First-principles data

Ta5Cr2 in R-3m was studied in PET-OMAD-S (machine-learned potential), where its volume of the unit cell (hexagonal axes, Z = 3) equals 331.8 Å³.